Computed values

ThPtTe [P4/nmm] by r2SCAN meta-GGA => cell volume 159.1 Å³, number of formula units Z 2, volume per atom 26.51 Å³
HgPb$_3$Se$_2$Te$_2$ [P3m1] by vdW-DF3-opt1 => unit-cell volume 312.7 Å³, number of formula units Z 1
BaOs2P2 [I4/mmm] by r2SCAN meta-GGA => conventional cell volume 201.6 Å³, number of formula units Z 2
ordered Si$_{0.125}$Ge$_{0.875}$ [P3m1] by PET-OMAD-S (machine-learned potential) => volume of the conventional unit cell (8 atoms) 178.9 Å³
SnSi$_9$ [I-4] by PET-OMat-S (machine-learned potential) => cell volume V 432.6 Å³, number of formula units Z 2
Cu$_5$Ni [C2/m] by MEAM (force field) => unit cell volume 139.7 Å³, number of formula units Z 2
Zn$_3$HgMgSe$_5$ [R3m] by DFT (PBE) => unit cell volume (hexagonal axes) 768.6 Å³, number of formula units Z 3
alpha-quartz SiO$_2$ [P3$_2$21] by Vashishta (force field) => cell volume (Z = 3) 113.2 Å³